Calculated properties

fcc Ag(100)/cubic PbSe(100)
functional: r²SCAN+rVV10
remark: this method failed a lab check: work of separation
ideal work of separation (W_sep): 0.986 J/m2

Na2Mg(SO3)2·2H2O [P-1], hole transport
functional: HSE06+SOC
remark: The holes are so heavy that they may hop rather than move in bands, which the calculation assumes
thermoelectric power at 600 K and a carrier density of 1e+18 cm⁻³: 819 μV K⁻¹
thermoelectric power at 600 K and a carrier density of 1e+19 cm⁻³: 620 μV K⁻¹
thermoelectric power at 600 K and a carrier density of 1e+20 cm⁻³: 422 μV K⁻¹
thermoelectric power at 600 K and a carrier density of 1e+21 cm⁻³: 219 μV K⁻¹

Ba2TbInSe5 [Cmc21]
functional: r²SCAN+rVV10
nearest-neighbour In–Se distance: 2.52 Å
nearest-neighbour Tb–Se distance: 2.76 Å
nearest-neighbour Ba–Se distance: 3.26 Å

Ag2SbTe2 [P-1]
functional: r²SCAN+rVV10
V/N: 28.1 A^3/atom

MnSbO [P4/nmm]
functional: r²SCAN+rVV10
bulk modulus B0: 64 GPa

BaAu2O4(101) slab [I41/a], outermost layer a half layer of Au, subsurface Ba, from the bulk band edges
functional: r2SCAN meta-GGA
E_vac − E_CBM: 2.67 eV

Pd2AuIn [P4/mmm]
functional: WC
second-order elastic constant C13: 143.9 GPa
second-order elastic constant C33: 214.6 GPa
second-order elastic constant C44: 86.96 GPa
Poisson's ratio (Voigt–Reuss–Hill average): 0.338
longitudinal sound speed in the polycrystalline material: 4.303 km/s
speed of sound (shear waves, polycrystal): 2.131 km/s

K3BrCl2F6 [C2/m]
functional: DFT-LDA
remark: doubtful
reciprocal of the direction-averaged inverse hole effective mass: 3.276 m₀

MnScInF6 [P312]
functional: r²SCAN+U
nearest-neighbour Sc–F distance: 2.03 Å
nearest-neighbour Mn–F distance: 2.13 Å
nearest-neighbour In–F distance: 2.77 Å

CsOs(PO4)2 [P-3]
functional: r2SCAN meta-GGA
nearest-neighbour P–O distance: 1.48 Å
nearest-neighbour Os–O distance: 1.94 Å
nearest-neighbour Cs–O distance: 3.14 Å

CuGa3P2Se2 [P-4m2]
functional: r2SCAN meta-GGA
mean vibrational wavenumber of the Cu sublattice: 124 cm⁻¹
mean vibrational wavenumber of the Ga sublattice: 177 cm⁻¹
mean vibrational wavenumber of the P sublattice: 318 cm⁻¹
mean vibrational wavenumber of the Se sublattice: 166 cm⁻¹

SrPdGa11 [C2/m]
functional: r2SCAN meta-GGA
avg. Bader vol. (Sr): 19.7 Å^3
avg. Bader vol. (Pd): 19.0 Å^3
avg. Bader vol. (Ga): 18.7 Å^3